[optB88-vdW] K2Mg3GeP4 (space group C222) (remark: doubtful: it includes the strain energy of another functional's geometry): formation energy = -0.60 eV/atom
[r²SCAN+rVV10] AlGeS3 (space group R-3), (0001) surface: surface energy = 0.16 J/m2
[r²SCAN+rVV10] C16H12N2O6Zn (space group P-1): elastic constant (C44) = 3.4 GPa, elastic constant (C55) = 6.9 GPa, elastic constant (C66) = 7.1 GPa, elastic constant (C14) = -0.3 GPa, elastic constant (C15) = 1.5 GPa, elastic constant (C16) = 0.1 GPa
[r²SCAN+rVV10] cubic ZnS(100)/Cu2ZnGeS4(001) stack: work of separation = 1.45 J/m², shortest distance across = 2.25 Å, interface dipole = 0.736 eV
[SevenNet-0+D3(BJ) (machine-learned potential)] Sc2TaNbO8 (space group P-1): volume = 12.1 Å³/atom
[hybrid DFT (HSE06)] Cs3RbCu2F9 (space group P-3m1): calculated least direct gap = 0.90 eV
[hybrid DFT (HSE06)] Si2ON2 (space group Cmc21), interstitial Si: zero phonon line (hole capture at charge 0) = 3.85 eV, relaxation energy (hole capture at charge 0) = 1.63 eV, mean phonon energy (hole capture at charge 0) = 59 meV, lower bound on the Huang Rhys factor (hole capture at charge 0) = 27.4, classical barrier to nonradiative capture (hole capture at charge 0) = 0.76 eV, emission peak if radiative (hole capture at charge 0) = 2.22 eV
[DFT (r2SCAN)] RbAu(IO3)4 (space group C2), at 600 K: median speed (heat carriers along the best direction) = 1.2 km/s, median lifetime (heat carriers along the best direction) = 2.6 ps
[DFT (r2SCAN)] LiCaPaF8 (space group I-4): electrons per atom (filled shells, Pa 6d) = 1.3, band centre from the valence band top (filled shells, Pa 6d) = -2.73 eV, electrons per atom (filled shells, Pa 5f) = 1.3, band centre from the valence band top (filled shells, Pa 5f) = -1.67 eV, electrons per atom (filled shells, F 2p) = 5.5, band centre from the valence band top (filled shells, F 2p) = -1.42 eV
[r²SCAN + spin-orbit coupling] Hf2TeS6 (space group C2/m), CB electrons: highest power factor over relaxation time (with a coefficient of at least 100 microvolt per K, 600 K) = 17 ×10¹⁰ W/(m K² s)
[DFT (PBEsol)] Ga3Al2P2Bi3 (space group R3m): lowest optical phonon at the zone centre (negative if imaginary) = 24.39 cm⁻¹
[DFT (r2SCAN)] CaSF (space group Cmce): r2SCAN gap without the coupling = 1.73 eV
[DFT (r2SCAN)] MgCdAs4 (space group P2221), (110) surface: surface ionization energy = 5.01 eV
[DFT (r2SCAN)] BaPaPN4 (space group P21/m): energy above hull = 70 meV/atom, cohesive energy = 5.79 eV/atom, density = 6.95 g/cm³, formation energy with spin-orbit coupling = -1.382 eV/atom
[r²SCAN with HSE06 band edges] CuAlSeS (space group I212121), Mg on Cu's site, in the growth that favours it most: formation energy with Fermi level at valence band top (charge +1) = -0.55 eV, formation energy with Fermi level at valence band top (charge -1) = 4.40 eV
[PET-OMAD-S (machine-learned potential)] Mg5ZnS2Se2Te2 (space group P1): lowest optical phonon at the zone centre (negative if imaginary) = 45.25 cm⁻¹